DFT results

## ZnMnO3 (space group R-3)
Boltzmann equation in the hybrid HSE06 results
remark: without scattering by spins
lattice thermal conductivity anisotropy κ_max/κ_min at 300 K (HSE06): 1.71
lowest principal lattice thermal conductivity κ_lat at T = 300 K with the HSE06 hybrid functional: 6.69 W m-1 K-1
mean phonon thermal conductivity at 300 K from Boltzmann transport with the HSE06 hybrid functional: 9.87 W m-1 K-1

## tetragonal GeHfPt₅ (space group P4/mmm, no. 123)
r²SCAN results
real part of the dielectric constant at a wavelength of 633 nm: 19
imaginary permittivity ε″ at 633 nm: 39

## monoclinic BiLu₃Mo₂O₁₂ (space group P2, no. 3), (013) slab
r2SCAN+U results
E_surf: 0.8 J/m^2

## tetragonal N₄Sc₂SnZn (space group I4̄, no. 82)
MACE-MPA-0+D3(BJ) (machine-learned potential) results
K_0: 128 GPa

## tetragonal tungstia (WO₃) (space group P4̄2₁m, no. 113)
r²SCAN results
elastic modulus c11: 272 GPa
elastic modulus c12: 139 GPa
elastic modulus c13: 79.5 GPa
elastic modulus c33: 167 GPa
elastic modulus c44: 54.6 GPa
elastic modulus c66: 142 GPa

## triclinic C₂₈H₂₄O₄S₄ (space group P1̄, no. 2)
r2SCAN+rVV10 results
mean atoms-in-molecules (AIM) basin volume for C: 10.2 Å³
mean atoms-in-molecules (AIM) basin volume for H: 6.5 Å³
mean atoms-in-molecules (AIM) basin volume for O: 13.9 Å³
mean atoms-in-molecules (AIM) basin volume for S: 26.0 Å³

## monolayer SnO on Fe(100)
r2SCAN+rVV10 results
remark: the sheet didn't stay whole
work of separation without relaxation: 1.696 J/m^2
interlayer spacing at the contact: 2.334 Å
contact work function: 3.868 eV
vacuum level shift on adding the 2D layer: 0.468 eV

## hexagonal Ca₂O₈Sn₃ (space group P6₃mc, no. 186), at 600 K
r²SCAN results
median mean free path of heat-carrying phonons: 18 nm
median speed of heat-carrying phonons: 2.7 km s⁻¹
median relaxation time τ of the heat carriers: 5.9 ps